compound  functional  energy per unit interface area [J m-2]
Si(111)/LaZn5 interface  DFT (r2SCAN)  0.50
AlGaSb2(110)/V interface  DFT (r2SCAN)  0.790